## BaGd₂O₅Pd (P4/mbm)
r2SCAN results
constant-volume heat capacity at 50 K: 45.9 J/(mol K)
constant-volume heat capacity at 100 K: 103.5 J/(mol K)
constant-volume heat capacity at 200 K: 162.9 J/(mol K)
constant-volume heat capacity at 298 K: 189.0 J/(mol K)
constant-volume heat capacity at 600 K: 214.2 J/(mol K)
constant-volume heat capacity at 1000 K: 220.5 J/(mol K)

## Ag5Au4Sb (P-1)
r2SCAN results
distance to the convex hull: 49 meV per atom
energy of cohesion: 3.08 eV atom⁻¹
electronic DOS g(E_F): 0.24 per eV per atom
bare electronic specific heat coefficient γ: 5.8 mJ/(mol K²)
mass density: 13.27 g/cm3
formation energy E_f calculated with spin–orbit coupling (SOC): -0.015 eV atom⁻¹

## Cu6Sn5 with In on 2 of 10 Sn sites
r2SCAN results
volume change vs. the unreacted elements: -6.12 %
energy of formation ΔE_f: -0.0522 eV/atom
energy relative to competing phases: -0.0047 eV/atom

## Ag₂Cu₂Rh₃ (Cmcm)
PBEsol+DMFT results
Sommerfeld coefficient γ: 21.798 mJ/(mol K²)